Simulation summary

| Crystal | Space group | Theory | Remark | Result | lab value |
|---|---|---|---|---|---|
| Ga₂CaTe₄ | I-4, No. 82 | r2SCAN+rVV10 | - | energy above the hull (EAH) 75 meV atom⁻¹; cohesive energy 3.36 eV atom⁻¹; calculated density 4.99 g/cm³; energy of formation including the spin-orbit interaction -0.742 eV atom⁻¹ | - |
| Pb2SbI | R-3m | r2SCAN+rVV10 | - | energy above the hull (EAH) 0.0 meV atom⁻¹; cohesive energy 2.94 eV atom⁻¹; calculated density 7.74 g/cm³; energy of formation including the spin-orbit interaction -0.268 eV atom⁻¹ | - |
| Pb₂BrCl₃ | P3m1, No. 156 | r2SCAN+rVV10 | - | energy above the hull (EAH) 91 meV atom⁻¹; cohesive energy 3.22 eV atom⁻¹; calculated density 5.26 g/cm³; energy of formation including the spin-orbit interaction -1.177 eV atom⁻¹ | - |
| NdKP₄O₁₂ | P2₁, No. 4 | r²SCAN | 4f levels left out | energy above the hull (EAH) 0.0 meV atom⁻¹; calculated density 3.34 g/cm³ | density = 3.38 g/cm³ (monoclinic, from lattice constants) |
| PbSr₂Se₃ | Immm, No. 71 | r2SCAN+rVV10 | - | energy above the hull (EAH) 8 meV atom⁻¹; cohesive energy 4.33 eV atom⁻¹; calculated density 5.71 g/cm³; energy of formation including the spin-orbit interaction -1.770 eV atom⁻¹ | - |
| V₄O₃F₉ | P1, No. 1 | r2SCAN+U | - | energy above the hull (EAH) 1 meV atom⁻¹; calculated density 3.49 g/cm³ | - |
| Li2CeP2 | P-3m1 | r²SCAN | - | energy above the hull (EAH) 10 meV atom⁻¹; cohesive energy 3.93 eV atom⁻¹; calculated density 3.61 g/cm³ | density = 3.41 g/cm³ (anti-Ce2O2S (La2O3) type) |
| Zn3P2 | Ia-3 | r²SCAN | - | energy above the hull (EAH) 26 meV atom⁻¹; cohesive energy 2.49 eV atom⁻¹; calculated density 4.70 g/cm³ | Zn3P2 (tetragonal, P42/nmc): density = 4.54 g/cm³ (X-ray) |
| C14H16CdCl4N2 | P21/c | r2SCAN+rVV10 | - | energy above the hull (EAH) 145 meV atom⁻¹; cohesive energy 4.64 eV atom⁻¹; calculated density 1.76 g/cm³ | - |
| Zn₂Tl₂RbF₇ | I4/mmm, No. 139 | r²SCAN | - | energy above the hull (EAH) 0.0 meV atom⁻¹; cohesive energy 3.64 eV atom⁻¹; calculated density 6.74 g/cm³; energy of formation including the spin-orbit interaction -2.437 eV atom⁻¹ | - |
| FrBi2F7 | Cmmm | r²SCAN | - | energy above the hull (EAH) 12 meV atom⁻¹; calculated density 6.46 g/cm³; energy of formation including the spin-orbit interaction -2.559 eV atom⁻¹ | - |
| ZnRb₂Cl₄ | Pnma, No. 62 | r2SCAN+rVV10 | - | energy above the hull (EAH) 0.0 meV atom⁻¹; cohesive energy 3.22 eV atom⁻¹; calculated density 3.07 g/cm³ | - |